Crystal & Symmetry & System & Theory & Remark & Result \\
\hline
half-Heusler TiPtGe & F-43m & Mg substituting for Ge, 1 in 8 & SCAN+rVV10 & doubtful: it includes the strain energy of another functional's geometry & energy of substitution 2.1 eV \\
La$_{8}$MgY$_{2}$ & C2/m, no. 12 & - & r2SCAN & - & V$_{zz}$ at the Y nucleus -4.79 ×10²¹ V/m²; EFG asymmetry (Y) 0.43; V$_{zz}$ at the Mg nucleus -0.51 ×10²¹ V/m²; EFG asymmetry (Mg) 0.31; magnitude of e²qQ/h at the Mg site 2.46 MHz; highest-frequency Mg NQR line 0.725 MHz \\
AgAlMg$_{2}$Se$_{4}$ & I$\bar{4}$2m, no. 121 & Al 2p3/2 core level & HSE06 & - & binding energy relative to the valence band maximum 72.86 eV \\
Bi2O2Se & I4/mmm & - & DD-r2SCANH with spin-orbit coupling & - & DD-r2SCANH minimum direct gap minus fundamental gap 0.82 eV \\
Li$_{4}$O$_{6}$RuTc & C2, no. 5 & - & r2SCAN & - & Tc–O nearest-neighbor distance 1.98 Å; Li–O nearest-neighbor distance 2.00 Å; Ru–O nearest-neighbor distance 2.00 Å \\
Ca$_{4}$SnTe$_{5}$ & I4/mmm, no. 139 & - & r2SCAN & without LO-TO splitting & highest-frequency Γ mode without LO–TO splitting 186 cm-1 \\
AuCo$_{2}$In$_{4}$Ti$_{4}$ & P2/m, no. 10 & - & r2SCAN & - & electronic DOS in a window of about ±0.4 eV centered on the Fermi energy 0.660 states/eV per atom \\
CdMgP$_{4}$Sn$_{2}$ & I$\bar{4}$, no. 82 & - & HSE06 & - & calculated smallest direct band-gap energy E$_{g}$,dir 1.72 eV; calculated band gap with SOC 1.70 eV; calculated minimum direct band gap with spin-orbit coupling 1.70 eV \\
As$_{2}$Hg & P$\bar{3}$m1, no. 164 & - & r2SCAN+rVV10 & without LO-TO splitting & highest-frequency Γ mode without LO–TO splitting 311 cm-1 \\
Ba3Ca2Bi4 & C2/m & - & r2SCAN+rVV10 & - & V$_{zz}$ at the Ca nucleus -1.54 ×10²¹ V/m²; EFG asymmetry (Ca) 0.49; magnitude of e²qQ/h at the Ca site 1.52 MHz; highest-frequency Ca NQR line 0.317 MHz \\
GdY2Ni9 & R-3m & - & r2SCAN & - & E$_{f}$ -0.3 eV per atom \\
Pb6S3SeTe2 & C2/m & - & HSE06 & - & calculated band gap 0.8 eV \\